Simulation summary

crystal & symmetry & theory & remark & result \\
\hline
tetragonal ErZrTi2P2 & #107 & HSE12s & doubtful & volume of the unit cell (12 atoms) 210.5 Å³; volume per atom 17.54 Å³ \\
Cs3GaWO6 & P2/m & r2SCAN & - & volume of the unit cell 973.7 Å³; number of formula units Z 4 \\
MgNi2P & Cmcm & r2SCAN & - & cell volume V 204.8 Å³; number of formula units Z 4; volume per atom 12.80 Å³ \\
SiTi & I-4m2 & CHGNet 0.3.0 (machine-learned potential) & - & conventional cell volume 64.82 Å³; number of formula units Z 2 \\
TlAgHgCl5 & C2/c & r2SCAN+rVV10 & - & cell volume 894.1 Å³; number of formula units Z 4; volume per atom 27.94 Å³ \\
rhombohedral RhCo2Al4 & #166 & PBEsol & - & unit cell volume (hexagonal axes) 278.0 Å³; number of formula units Z 3; volume per atom 13.24 Å³ \\
orthorhombic Hf3Ga3Al & #63 & r2SCAN & - & cell volume V 502.3 Å³; number of formula units Z 4 \\
trigonal Fe3Pt2Ni5 & #156 & EAM (force field) & - & cell volume V (Z = 1) 117.1 Å³ \\
Ni2TeS2 & P-1 & r2SCAN+rVV10 & - & unit cell volume 1075 Å³; number of formula units Z 12; volume per atom 17.92 Å³ \\
tetragonal MgNiGa & #107 & HSE06 & - & unit-cell volume 87.59 Å³; number of formula units Z 2 \\
monoclinic Zr4HfWN6 & #12 & PET-OMat-S (machine-learned potential) & - & volume of the unit cell (Z = 2) 325.4 Å³ \\
orthorhombic MgIr3 & #44 & LDA & - & unit cell volume 112.2 Å³; number of atoms in the cell 8; volume per atom 14.02 Å³ \\